Calculated properties

Compound, Space group, System, Method, ΔE_f(q = +2) with the Fermi energy at the VBM [eV], ΔE_f(q = +1) with the Fermi energy at the VBM [eV], ΔE_f(q = 0) with the Fermi energy at the VBM [eV], ΔE_f(q = -1) with the Fermi energy at the VBM [eV], ΔE_f(q = -2) with the Fermi energy at the VBM [eV]
tetragonal SiS2, I-42d, "S vacancy, in the growth that favours it most", r2SCAN with HSE06 band edges, -0.92, 1.03, 1.41, 4.78, 8.53